Simulation summary

Calculations on the Ti-Cu-Ni compound TiCu6Ni in Pmm2 with MACE-MPA-0 (machine-learned potential) yield a volume of the conventional unit cell of 99.59 Å³ and a number of atoms in the cell of 8.
With PET-OMat-S (machine-learned potential), we obtain for OsCoSb4 (osmium cobalt antimonide) in P2/m a volume of the conventional unit cell of 127.8 Å³ and a number of atoms in the cell of 6.
Calculations on BaTiAs2O8 in P-3 with DFT (PBEsol) yield a volume of the conventional unit cell of 172.7 Å³ and a number of atoms in the cell of 12.
With DFT (PBE), we obtain for the Ta-Os-Ir compound Ta2Os3Ir3 in Cmmm a volume of the conventional unit cell (Z = 2) of 241.8 Å³.
With DFT-LDA, we obtain for NaLiAg4Cl6 (sodium lithium silver chloride) in Cmmm a volume of the conventional unit cell (24 atoms) of 456.4 Å³.
Calculations on In3Sn2GeSb3 in R3 with PBEsol+D3(BJ) yield a volume of the conventional unit cell (hexagonal axes) of 693.6 Å³ and a number of formula units Z of 3.
Calculations on C11H13N2O5PZn in P21 with r2SCAN+rVV10 yield a volume of the conventional unit cell (Z = 2) of 630.3 Å³ and a volume per atom of 9.550 Å³.
Calculations on PdIn in P6/mmm with PET-OMat-S (machine-learned potential) yield a volume of the conventional unit cell (6 atoms) of 126.1 Å³.
Calculations on SnGeSe2 in P4mm with r2SCAN+rVV10 yield a volume of the conventional unit cell of 104.0 Å³, a number of formula units Z of 1 and a volume per atom of 26.01 Å³.
Calculations on TiNi6Ge6 (titanium nickel germanide) in P6/mmm with DFT (PBEsol) yield a volume of the conventional unit cell of 166.5 Å³ and a number of atoms in the cell of 13.
Calculations on LaCr2Si2 (lanthanum chromium silicide) in I4/mmm with MACE-MPA-0 (machine-learned potential) yield a volume of the conventional unit cell of 179.7 Å³ and a number of atoms in the cell of 10.
With DFT (PBEsol), we obtain for Ta2InC (tantalum indium carbide) in P63/mmc a volume of the conventional unit cell (Z = 2) of 122.3 Å³.